DFT results

r2SCAN predicts that monoclinic ordered CdGeP0.5As1.5 (space group C2) has a mean distance between the cadmium site and the 4 closest atoms of 2.630 Å.